First-principles data

## LiPd2H in Fd-3m, #227
mBEEF results
cell volume V: 471.3 Å³
number of atoms in the cell: 32

## Zr2Ta3 in R-3m, #166
PBEsol results
cell volume (hexagonal axes): 286.8 Å³
number of atoms in the cell: 15
volume per atom: 19.12 Å³

## LiNbO3 in Pnma
HSE06 results
cell volume: 210.0 Å³
number of atoms in the cell: 20

## Sr2Cd2SiGe in P4mm
LDA results
cell volume (6 atoms): 145.5 Å³

## Ca4MgTe4S in Immm, #71
LDA results
unit-cell volume (20 atoms): 555.9 Å³

## ZrSn2O6 in P21/c, #14
r²SCAN+rVV10 results
unit-cell volume: 860.4 Å³
number of formula units Z: 8

## SrYAgS3 in Cmcm
r2SCAN results
unit cell volume (Z = 4): 554.0 Å³
volume per atom: 23.08 Å³

## La2Ni2O3N in Fmmm
r2SCAN results
conventional cell volume: 419.4 Å³
number of formula units Z: 4